Compound & Symmetry & Case & Theory & Remark & Result \\
\hline
Rb2PdBr4Cl2 & I4/mmm & - & r²SCAN+rVV10 & - & mean atomic volume 29.1 Å^3/atom \\
Pt(111) bonded to Zr-terminated SrZrO$_3$(101) & - & - & r²SCAN+rVV10 with HSE06 band edges & - & Φ$_{Bn}$ 2.82 eV \\
C$_4$H$_6$N$_2$O$_7$SSr & P$\bar{1}$ & - & r²SCAN+rVV10 & - & number of 2p electrons per carbon atom in filled states 2.2; C 2p-band center vs. VBM (occupied states) -5.68 eV; number of 2p electrons per oxygen atom in filled states 4.9; O 2p-band center vs. VBM (occupied states) -2.99 eV; number of 2p electrons per nitrogen atom in filled states 3.6; N 2p-band center vs. VBM (occupied states) -3.60 eV \\
Zr$_2$Ni$_3$CuAl$_2$ & P3m1 & - & r²SCAN & metallic, and in good metals electrons carry most of the heat & Pugh ratio (K/G) 2.05; speed of longitudinal sound waves 6.15 km s⁻¹; transverse wave speed c$_T$ 3.34 km s⁻¹; average sound velocity 3.73 km s⁻¹; characteristic Debye temperature Θ 453 K; minimum lattice thermal conductivity κ$_{min}$ 1.2 W/m·K \\
Hf4AuAlN2 & P-6m2 & - & r²SCAN & - & imaginary part of the dielectric constant due to interband transitions at 3 eV 14; imaginary part of the dielectric constant due to interband transitions at 5 eV 5.7 \\
MgCd$_4$Te$_5$ & R3m & - & r²SCAN+rVV10 & - & in-plane (ab) electron effective mass 0.12 m_0; electron m* (∥ c) 0.13 m_0 \\
VFe14Ge & Cmmm & - & r²SCAN & - & magnetization 2.07 T; electron spin polarisation at ε$_F$ -37 % \\
HgP2 & Pna21 & -1.5% uniaxial strain along [001] & GGA-PBEsol & - & elastic strain energy 1.024 meV per atom; longitudinal stress in uniaxial tension (+) or compression (−) -0.959 GPa \\
NbCo4Ru & F-43m & - & r²SCAN & - & average net Bader charge per Nb atom 1.25 e; average net Bader charge per Co atom -0.19 e; average net Bader charge per Ru atom -0.51 e \\
ZnO/Mg0.125Zn0.875O on Cd0.125Zn0.875O(10−10) & - & - & HSE06 with spin–orbit coupling & - & conduction band step from the first layer to the second layer 0.159 eV; calculated band gap E$_g$ of the first layer 2.40 eV; calculated band gap E$_g$ of the second layer 2.65 eV \\
Rh$_6$In$_2$Sn$_3$B$_2$ & P$\bar{6}$2m & 119Sn Mössbauer spectrum & r²SCAN & - & δ$_{IS}$ (Sn, rel. to CaSnO$_3$ or SnO$_2$) 1.72 mm/s; Mössbauer quadrupole splitting of tin 1.45 mm/s; electric field gradient V$_{zz}$ at Sn -15.8 ×10²¹ V/m²; Sn-site field-gradient asymmetry parameter 0.83 \\
amorphous Al0.6Si0.4N1.13 on GaN & - & - & r²SCAN & a learned potential made the glass & mass density of the insulator 2.848 g/cm³; electronic contribution to the insulator's dielectric constant 4.014 \\
HoHS & P$\bar{6}$m2 & - & r²SCAN & - & electric field gradient V$_{zz}$ at H -0.58 ×10²¹ V/m²; H-site field-gradient asymmetry parameter 0.00; H quadrupolar coupling constant C$_Q$ (absolute value) 0.040 MHz; highest zero-field quadrupole resonance frequency of the H nuclei 0.030 MHz; electric field gradient V$_{zz}$ at S 1.68 ×10²¹ V/m²; S-site field-gradient asymmetry parameter 0.00 \\
ZrTi$_2$VN$_4$ & R$\bar{3}$m & (11$\bar{2}$0) slab, 4.5 Å film & GGA-PBEsol & - & mean density of states in a window of roughly ±0.2 eV centred on E$_F$ 0.588 states/eV per atom \\
HgBr$_2$ & P$\bar{3}$m1 & - & r²SCAN+rVV10 & - & electron band mass 0.27 m_0 \\
bixbyite Y$_2$O$_3$ & - & v$_\text{Y}$-mediated Al$_\text{Y}$ diffusion, q=-3 & RPA+ on r²SCAN's orbitals & this method missed its lab check & activation energy for 3D migration 2.31 eV \\